r2SCAN gives RuCo₄NiIn₂ (R3̄m) a volume of 13.4 Å³ per atom.
r²SCAN+rVV10 predicts that In3SnBr5 (P212121) has an energy above hull of 15 meV/atom, a cohesive energy of 2.85 eV/atom, a density of 5.06 g/cm³ and a formation energy with spin-orbit coupling of -0.754 eV/atom.